Simulation summary

With LDA, we obtain for Cd_In in InGaAl2O6 (R-3) (1-in-4 replacement) a net spin magnetization integrated over the cell of 0.999 μ_B and a largest on-site spin moment of 0.106 μ_B.
Calculations on N_O (site 7 of 7) in CsHS2O7 (P-1) (1-in-28 replacement) with vdW-DF2 yield a net spin magnetization integrated over the cell of 1.003 μ_B and a largest on-site spin moment of 0.474 μ_B.
Calculations on S_Br in KHBr2 (I4/mcm) (1-in-16 replacement) with TASK yield a net spin magnetization integrated over the cell of 1 μ_B and a largest on-site spin moment of 0.553 μ_B.
With r²SCAN, we obtain for S substituting for Cl (site 2 of 2) in Rb4AuICl2 (P2/m) (1 in 8) a net spin magnetization integrated over the cell of 1 μ_B and a largest on-site spin moment of 0.876 μ_B.
With r2SCAN+D4, we obtain for v_In[0] (site 4 of 7) in In7As3Sb4 (Cm) (cell size N_atoms = 42) (remark: doubtful: the moment doesn't fit the electron count, so bands are partly filled on this k-mesh) a net spin magnetization integrated over the cell of 0.753 μ_B and a largest on-site spin moment of 0.105 μ_B.
With PBEsol+SOC, we obtain for a vanadium substitutional on Al in RuAl2 (I4/mmm) (1-in-18 replacement) (remark: doubtful: the moment doesn't fit the electron count, so bands are partly filled on this k-mesh) a net spin magnetization integrated over the cell of 2.296 μ_B, a largest on-site spin moment of 1.380 μ_B and a magnitude of the largest atomic orbital magnetic moment of 0.022 μ_B.
Calculations on Pb_Na in CsRbNa2Se2 (P4mm) (1-in-8 replacement) with LDA yield a net spin magnetization integrated over the cell of 0.924 μ_B and a largest on-site spin moment of 0.321 μ_B.
Calculations on v_Se[0] (site 2 of 5) in Hf4S2Se5Te (Pm) (cell size N_atoms = 48) with rMS-RPBEl (remark: doubtful: the moment doesn't fit the electron count, so bands are partly filled on this k-mesh) yield a net spin magnetization integrated over the cell of 0.519 μ_B and a largest on-site spin moment of 0.068 μ_B.
Calculations on Cl_Se in a sheet of VSe2 (vanadium diselenide) (1-in-24 replacement) with r²SCAN yield a net spin magnetization integrated over the cell of 12.99 μ_B and a largest on-site spin moment of 1.359 μ_B.
With LDA, we obtain for a neutral Zn-on-Sn antisite in Cu2ZnSnO4 (C2/m) (32-atom cell) a net spin magnetization integrated over the cell of 2 μ_B and a largest on-site spin moment of 0.201 μ_B.
Calculations on Li_i[0] in Sr4P2ClBr (P2/m) (cell size N_atoms = 32) with PBEsol (remark: doubtful) yield a net spin magnetization integrated over the cell of 0.343 μ_B and a largest on-site spin moment of 0.012 μ_B.
Calculations on Lu_Hf in NaBiHf2O6 (C2/m) (1-in-6 replacement) with r2SCAN+D3(BJ) yield a net spin magnetization integrated over the cell of 1 μ_B and a largest on-site spin moment of 0.272 μ_B.